crystal  space group  system  theory  remark  result
Li4Ba  P63/mmc  -  r2SCAN  -  N_5d(EF) of Ba in states/(eV·Ba atom) 1.18
chalcopyrite zinc germanium nitride  -  -  LDA  -  lowest zone-centre optic mode frequency (negative when imaginary) 174.8 cm-1
beta-gallia  -  In_Ga–S_O complex  PBE0  In_Ga–S_O(+4) may not be converged; S_O(+4) may not be converged; the host may rearrange around S_O(+4)  Eb (In_Ga^0 + S_O^4+ ⇌ (In_Ga–S_O)^4+, positive = bound) -0.18 eV
CoMnO4  P2/m  -  r2SCAN+U+rVV10  -  intralayer electron effective mass 0.92 m_e; electron density-of-states effective mass 0.68 m_e; effective conduction band density of states (300 K) 1.4e+19 cm^-3; gap to the next-higher conduction band in the same spin channel 0.86 eV; opposite-spin CB edge relative to the overall CB minimum 0.20 eV; hole mass 3.1 m_e
monoclinic AuGaSTe  Cc  -  PBEsol  -  calculated direct band gap 1.244 eV
C2/c Ta2O5(100) on top of Pnma Ca2Si(001)  -  -  r2SCAN+rVV10  -  work of separation per unit area 1.38 J/m^2; minimum distance across the interface d_min 2.19 Å; interfacial dipole energy 1.81 eV
monoclinic RbSb3Se5  P21/c  -  r2SCAN with spin–orbit coupling  -  hole-band spin splitting 0.00 meV; linear spin-splitting coefficient for holes 0.00 eV Å; conduction-band spin splitting 0.00 meV; spin-splitting coefficient α for conduction electrons 0.00 eV Å
CaCoGeO4  Pnma  -  r2SCAN+U  the magnetic order is undecided  maximum local moment m_max 2.64 μ_B; μ0M 0.39 T; magnetic energy difference ΔE = E_other − EFM (lowest-energy other order) 0.0 meV per magnetic atom
monoclinic BiPaS4  P2/m  -  r2SCAN+rVV10 shifted to the HSE06 gap  -  calculated offset of the absorption onset above the band gap 0.37 eV; direct-transition absorption onset at α = 10 × 10⁴ cm⁻¹ 3.00 eV; direct-transition absorption coefficient α(589 nm) 0.00 per μm; maximum theoretical PV efficiency for a 0.5-micrometer-thick absorber (direct absorption only) 6.6 %
tetragonal Ba3Ir4Sn16  I4/mmm  -  r2SCAN  -  average Bader charge of Ba 1.32 e; average Bader charge of Ir -1.34 e; average Bader charge of Sn 0.09 e
Ba5Y8Ni4O21  I4/m  -  r2SCAN+U  -  mn* parallel to the (001) plane 3.1 m_e; electron effective mass along the c axis 2.3 m_e
monoclinic hafnium dioxide  -  Ca_Hf–Si_Hf complex  PBE0  the host may rearrange around Ca_Hf–Si_Hf(0)  charge-state transition level (0/2-) referenced to the VBM 1.95 eV
orthorhombic Ag2SnTeS2  Cmc21  n-type conduction  HSE06 with spin–orbit coupling  -  peak thermoelectric power factor per relaxation time at room temperature 1.4 ×10¹⁰ W/(m K² s); peak thermoelectric power factor per relaxation time at 600 K 4.0 ×10¹⁰ W/(m K² s); peak thermoelectric power factor per relaxation time at 900 K 9.0 ×10¹⁰ W/(m K² s)
tetragonal Hf2FeCoAl8  I4/mmm  -  r2SCAN  -  bulk modulus B 122 GPa
orthorhombic IrAuZn2  Cmmm  193Ir Mössbauer spectroscopy  r2SCAN  -  δIS (Ir, rel. to Ir metal) -1.15 mm/s
monoclinic Ag2Se2O7  C2/m  -  r2SCAN  -  energy above the convex hull 57 meV per atom; E_coh 3.27 eV per atom; D_calc 4.84 g/cc
hexagonal Ta6MnSn2  P-62m  -  r2SCAN  -  plasma energy 3.06 eV; RMS Fermi velocity 3.40 ×10⁵ m/s; ρλ 18.8 ×10⁻¹⁶ Ω m²; lowest Drude plasma frequency 2.40 eV; largest principal plasma frequency 4.08 eV; product of bulk resistivity and mean free path (ρ0λ) along the optimal axis 10.4 ×10⁻¹⁶ Ω m²
triclinic WMo2  P-1  -  HSE06  -  lowest zone-centre optic mode frequency (negative when imaginary) 125.2 cm-1
Y8BTe4Se3  R-3m  -  r2SCAN+rVV10  -  plasma energy 2.40 eV; RMS Fermi velocity 3.98 ×10⁵ m/s; ρλ 37.4 ×10⁻¹⁶ Ω m²; lowest Drude plasma frequency 1.90 eV; largest principal plasma frequency 2.61 eV; product of bulk resistivity and mean free path (ρ0λ) along the optimal axis 32.0 ×10⁻¹⁶ Ω m²
Pd2Zn3Al2  C2/m  -  r2SCAN  -  plasma energy 5.96 eV; RMS Fermi velocity 10.6 ×10⁵ m/s; ρλ 15.2 ×10⁻¹⁶ Ω m²; lowest Drude plasma frequency 4.75 eV; largest principal plasma frequency 6.97 eV; product of bulk resistivity and mean free path (ρ0λ) along the optimal axis 11.5 ×10⁻¹⁶ Ω m²
orthorhombic Sr2YFeO5  Cmc21  -  r2SCAN  -  TMF 486 K; Curie–Weiss temperature -488 K; energy width of the spin-wave spectrum 53 meV; maximum spin wave speed c_max 27 km s⁻¹
orthorhombic Mo2NiPt  Pmmn  -  r2SCAN  -  shear elastic modulus 106 GPa; Young's modulus of elasticity 282 GPa; Poisson's ratio 0.33; D_calc 13.2 g/cc; bulk modulus of elasticity 277 GPa; universal anisotropy index A^U 0.62
tetragonal LiMnF4  I41md  -  r2SCAN+U  -  energy above the convex hull 0.0 meV per atom; D_calc 3.43 g/cc
orthorhombic SrSmCuS3  Pnma  -  r2SCAN  -  electron density-of-states effective mass 0.72 m_e; effective conduction band density of states (300 K) 1.5e+19 cm^-3; energy difference between the first and second conduction bands 0.26 eV; hole mass 1.3 m_e; DOS effective mass m*_DOS (holes) 1.5 m_e; Nv at room temperature 4.8e+19 cm^-3
orthorhombic LaMg10Pd2  Fmmm  -  r2SCAN  -  unscreened free-electron (Drude) plasma energy 4.00 eV; lowest bare plasma energy over all polarisations 3.63 eV; energy of the lowest-lying plasmon 10.59 eV; Q_LSP (−ε′/ε″) at 633 nm 0.89; total solar absorptance of an opaque surface 27 %; luminous transmittance T_lum for a 10 nm thin film 29 %
SnCd3SeTe3  R3m  -  PBEsol  -  lowest zone-centre optic mode frequency (negative when imaginary) 26.16 cm-1
trigonal Sc3PtZn2  P-3m1  -  r2SCAN  metallic, and in good metals electrons carry most of the heat  electron thermal conductivity ke at room temperature (WF law) 18 W/(m·K); bulk/shear modulus ratio 2.21; longitudinal acoustic velocity 4.84 km s⁻¹; S-wave velocity VS 2.57 km s⁻¹; average speed of sound 2.87 km s⁻¹; Debye temperature 326 K; lower limit of lattice thermal conductivity 0.81 W/(m·K)
trigonal NiCuIn3  P3m1  neutral Cu_Ni defect, 30 atoms/cell  HSE06  -  density of electronic states g(E) within roughly 0.4 eV on either side of the Fermi level 0.213 states/eV per atom
SrPdSn4  Cmcm  -  r2SCAN  -  magnitude of e²qQ/h at the Pd site 22.7 MHz; Pd NQR frequency ν_NQR (highest line) 6.79 MHz
tetragonal Mg4TeSe2S  P-4m2  hole trapped by its own lattice distortion  r2SCAN+rVV10  -  self-trapping energy 0.11 eV; trap level above the valence band edge 1.09 eV; lattice distortion energy 0.98 eV
Ba2AlUS6  Fm-3m  -  r2SCAN  -  formation energy from the elements -1.9 eV per atom
monoclinic Sc6CO5  C2/m  -  r2SCAN  -  N_3d(EF) of Sc in states/(eV·Sc atom) 0.54; N_2p(EF) of C in states/(eV·C atom) 0.046; N_2p(EF) of O in states/(eV·O atom) 0.050